First-principles data

| Compound | Symmetry | Method | Compression modulus [GPa] |
|---|---|---|---|
| ScPt2Si2 | No. 12 | r²SCAN | 169 |
| Y2HgO4 | No. 12 | r²SCAN | 122 |